crystal & space group & theory & result \\
\hline
Ra2CuV2F12 & P1 & HSE & magnitude of the largest V magnetic moment within atomic spheres 1.51 μB; magnitude of the largest Cu magnetic moment within atomic spheres 0.81 μB \\
Co3SiH & Pm-3m & HSE & magnitude of the largest Co magnetic moment within atomic spheres 1.41 μB \\
Sr2RhIrO8 & P-1 & HSE & magnitude of the largest Rh magnetic moment within atomic spheres 0.87 μB; magnitude of the largest O magnetic moment within atomic spheres 0.39 μB \\
LiMo3O4(PO4)3 & P-1 & HSE & magnitude of the largest Mo magnetic moment within atomic spheres 0.41 μB \\